Computed values

crystal  symmetry  functional  remark  result
AgAu2Pd3  Amm2, no. 38  PBEsol  -  volume of the conventional unit cell 188.3 Å³; number of atoms in the cell 12
Pb3GeTe4  Pm-3m  r2SCAN+rVV10  -  volume of the conventional unit cell 259.8 Å³; number of formula units Z 1
Na2Li3AuO4  C2/m  r²SCAN  -  volume of the conventional unit cell (Z = 2) 235.4 Å³
zinc blende SiGe  -  GFN1-xTB (tight binding)  -  volume of the conventional unit cell (8 atoms) 185.1 Å³
2H-AlAgO2  -  r2SCAN+D3(BJ)-ATM  -  volume of the conventional unit cell (8 atoms) 87.42 Å³
La4O4ICl3  P4mm  r2SCAN+rVV10  -  volume of the conventional unit cell 251.9 Å³; number of atoms in the cell 12; volume per atom 20.99 Å³
Ir3GaO8  Immm, no. 71  r²SCAN  -  volume of the conventional unit cell 251.0 Å³; number of atoms in the cell 24
Ru3Nb2Mg  P4/mmm, no. 123  r²SCAN  -  volume of the conventional unit cell (Z = 1) 93.90 Å³
TiLi2F6  P-31m, no. 162  MS2  -  volume of the conventional unit cell 90.03 Å³; number of atoms in the cell 9; volume per atom 10.00 Å³
Ca3GeO5  P-43m, no. 215  HSE06  -  volume of the conventional unit cell 130.0 Å³; number of formula units Z 1; volume per atom 14.44 Å³
Ti3PbBa2O9  Cmm2, no. 35  PBE+U  doubtful: this method may have relaxed the cell to another structure than the given one  volume of the conventional unit cell 394.3 Å³; number of atoms in the cell 30
Sb2O5  Cmcm, no. 63  SevenNet-0 (machine-learned potential)  -  volume of the conventional unit cell 400.2 Å³; number of formula units Z 4
ZnRhTi  P-3m1, no. 164  r²SCAN  -  volume of the conventional unit cell (Z = 2) 86.52 Å³
TiCa3OS4  Pca21, no. 29  r²SCAN  -  volume of the conventional unit cell (Z = 4) 792.7 Å³
A15 V3Ge  Pm-3n  HSE06+D3  -  volume of the conventional unit cell 101.0 Å³; number of atoms in the cell 8
Y2CN2O2  P-3m1, no. 164  WC  -  volume of the conventional unit cell 95.17 Å³; number of atoms in the cell 7